{"compound": "Ni7Sn", "space_group": "P-6m2", "method": "r2SCAN + spin-orbit coupling", "theoretical (BH)_max [kJ/m³]": 43, "spin magnetization [T]": 0.46}